Calculations on monoclinic La6As3TeSe2 (C2/m) with r2SCAN+rVV10 yield a unit cell volume of 713.0 Å³ and a number of atoms in the cell of 24. With MACE-MPA-0 (machine-learned potential), we obtain for rhombohedral Lu2AsBi (R-3m) a unit cell volume (hexagonal axes, Z = 3) of 315.8 Å³.